Compound, Symmetry, Theory, Band gap pressure coefficient [meV/GPa], Theoretical volumetric deformation potential of the energy gap [eV], Theoretical derivative of the smallest direct gap with respect to ln V [eV], d ln μ/d ln V of the magnetic moment μ, Bulk modulus under hydrostatic loading [GPa]
AgMnVO4, Pnma, r2SCAN+U, -18.1, 1.88, 2.17, 0.10, 104